Calculated properties

We ran DFT-PBEsol on NaSbS2 in C2/c, #15 and found that its minimum optical phonon frequency ω_min at the Γ point (imaginary modes negative) is 61.32 cm^-1, its lattice thermal conductivity at 300 K, averaged over x, y and z is 1.853 W m-1 K-1 and its directionally averaged lattice thermal conductivity at 300 K without isotope scattering is 1.859 W m-1 K-1.
We ran DFT-r2SCAN on Rb2B4O7 in P-1 and found that its G-modulus is 23.8 GPa, its E is 61.4 GPa, its Poisson ratio is 0.29, its mass per unit volume is 3.25 g/cm3, its K is 47.7 GPa and its AU is 1.3.
When Ti3Rh2 in P4/mmm, #123 is calculated with the RPA on a reaction (on r2SCAN's orbitals), the −ΔE_RPA for H2 uptake is 1.27 eV per molecule.
We ran DFT-r2SCAN on TlRa2BiO6 in I4/m, #87 and found that its convex hull distance ΔE_hull is 0.0 meV/atom, its cohesive energy is 4.23 eV/atom, its mass per unit volume is 9.73 g/cm3 and its energy of formation including the spin-orbit interaction is -1.738 eV/atom.
We ran r2SCAN+U on Ca2YMoO6 in P2_1/c, #14 and found that its magnetization is 0.090 T.
We ran DFT-r2SCAN on Ba2PdAg in P2_1/m, #11 and found that its reflectivity (450 nm) is 40 %, its reflectivity (550 nm) is 45 %, its reflectivity (633 nm) is 44 % and its reflectivity (650 nm) is 45 %.
When BaSr11V24O72 in Pm, #6 is calculated with DFT-r2SCAN, the net magnetization is 0.00 Bohr magnetons per atom.
We ran WC on Mg4RhCu3 in P4/mmm, #123 and found that its near-Fermi-level density of states (DOS, window half-width ≈ 0.2 eV) is 0.428 states/eV per atom.